Calculated properties

RaTi(AsO4)2 (C2/m) | r2SCAN | electron effective mass m$_e$* along the b direction 0.90 m0 | electron mass parallel to the a-axis 1.7 m0
Rb4PtSi2O7 (P-1) | r2SCAN | effective electron mass at 9° to the [011] direction 1.2 m0 | CB effective mass m$_e$* at 10° from the a* direction 6.0 m0
C10H10N2NaO4ReS2 (P-1) | r2SCAN+rVV10 | electron effective mass at 2° from the c axis 3.7 m0 | electron effective mass at 5° from the normal to the ac plane 30 m0
Rb$_3$FeSe$_4$ (C2, monoclinic) | r2SCAN+rVV10 | electron effective mass at 21° from the c axis 6.0 m0 | electron effective mass m$_e$* along the b direction 19 m0
calcium tin oxide (C2/c, monoclinic) | r2SCAN | electron effective mass m$_e$* along the b direction 0.34 m0 | effective electron mass at 2° to the [10−1] direction 0.38 m0 | effective electron mass at 2° to the [101] direction 0.46 m0
RbNbCl6 (C2/c) | r2SCAN+rVV10 | electron effective mass m$_e$* along the b direction 3.4 m0 | electron effective mass at 4° from the c axis 3.5 m0 | CB effective mass m$_e$* at 4° from the a* direction 5.0 m0
NaTlReBr$_6$ (P-31c, trigonal) | r2SCAN+rVV10 | m$_n$* parallel to the (001) plane 4.9 m0 | conduction-band effective mass along c 5.9 m0
C$_{12}$H$_{16}$O$_2$ (P2$_1$/c, monoclinic) | r2SCAN+rVV10 | electron effective mass at 7° from the c axis 3.7 m0 | electron effective mass m$_e$* along the b direction 7.0 m0 | CB effective mass m$_e$* at 7° from the a* direction 30 m0
Ba$_3$SrNb$_2$O$_9$ (P6$_3$/m, hexagonal) | r2SCAN | m$_n$* parallel to the (001) plane 3.1 m0 | conduction-band effective mass along c 2.2 m0
PtS (P42/mmc) | r2SCAN | m$_n$* parallel to the (001) plane 1.2 m0 | conduction-band effective mass along c 0.70 m0
MoBrCl$_3$ (P-1, triclinic) | r2SCAN+U+rVV10 | electron mass parallel to the a-axis 1.6 m0 | effective electron mass at 19° to the [01−1] direction 40 m0
TlAgSn$_2$Cl$_6$ (P1, triclinic) | r2SCAN+rVV10 | effective electron mass at 2° to the [110] direction 0.58 m0 | effective electron mass at 18° to the [1−11] direction 0.88 m0 | effective electron mass at 19° to the [10−1] direction 2.0 m0